Calculated properties

## Ti3Pd (Cmcm)
DFT-PBEsol results
unit-cell volume (Z = 4): 253.3 Å³

## NiAl6 (R-3m)
SevenNet-l3i5 (machine-learned potential) results
unit-cell volume (hexagonal axes, 21 atoms): 319.6 Å³

## CrTaO4 (Cmmm)
DFT-PBE results
unit-cell volume (Z = 2): 132.7 Å³

## SrAg2Sn2 (I4/mmm)
TM results
unit-cell volume: 248.2 Å³
number of formula units Z: 2

## rhombohedral BaTiO3
rigid-ion Morse (force field) results
remark: doubtful
unit-cell volume (hexagonal axes, 15 atoms): 192.3 Å³

## Y4Al3Si (Imm2)
DFT (r2SCAN) results
unit-cell volume: 386.9 Å³
number of formula units Z: 2

## ZnSnO3 (C2/m)
DFT (r2SCAN) results
unit-cell volume: 243.9 Å³
number of atoms in the cell: 20

## TiRe (Pm-3m)
DFT-PBEsol results
unit-cell volume: 29.28 Å³
number of formula units Z: 1

## Ti3AlC (Pm-3m)
DFT (r2SCAN) results
unit-cell volume (5 atoms): 72.36 Å³

## C2H3N (P21/c)
r2SCAN+D3(BJ) results
unit-cell volume (Z = 4): 233.1 Å³

## HgMg2S2Se (Imm2)
SevenNet-0+D3(BJ) (machine-learned potential) results
unit-cell volume (Z = 2): 294.7 Å³

## AuCuNiSn (F-43m)
DFT-PBEsol results
unit-cell volume (16 atoms): 241.9 Å³

## HgAsP (R3m)
DFT (r2SCAN) results
unit-cell volume (hexagonal axes, 9 atoms): 234.3 Å³

## Mn3InN (Pm-3m)
PET-OMat-S (machine-learned potential) results
unit-cell volume (Z = 1): 61.73 Å³

## InBi (P4/nmm)
DFT (r2SCAN) results
unit-cell volume: 126.5 Å³
number of atoms in the cell: 4
volume per atom: 31.62 Å³

## NaBi2TaO6 (R3)
AM05 results
unit-cell volume (hexagonal axes): 433.5 Å³
number of formula units Z: 3
volume per atom: 14.45 Å³

## MnCu4Hg5 (P4/mmm)
DFT (LDA) results
unit-cell volume: 154.5 Å³
number of atoms in the cell: 10
volume per atom: 15.45 Å³

## Li2ScGaBr6 (R3)
r2SCAN+rVV10 results
unit-cell volume (hexagonal axes): 793.2 Å³
number of atoms in the cell: 30

## RbNaH2 (P4/mmm)
PET-MAD-S 1.6+D3(BJ) (machine-learned potential) results
unit-cell volume: 83.12 Å³
number of formula units Z: 1
volume per atom: 20.78 Å³

## Au3PO4 (P-3m1)
rVV10 results
unit-cell volume: 236.3 Å³
number of formula units Z: 2
volume per atom: 14.77 Å³

## Li4Pd4Ge (I4/mmm)
DFT (r2SCAN) results
unit-cell volume: 246.8 Å³
number of atoms in the cell: 18

## Ga5PAsSb3 (R3m)
DFT (r2SCAN) results
unit-cell volume (hexagonal axes): 776.1 Å³
number of formula units Z: 3
volume per atom: 25.87 Å³

## Ca7Al (Fm-3m)
DFT-PBE results
unit-cell volume: 1195 Å³
number of atoms in the cell: 32

## HfNbN2 (P-6m2)
DFT (r2SCAN) results
unit-cell volume: 44.43 Å³
number of atoms in the cell: 4
volume per atom: 11.11 Å³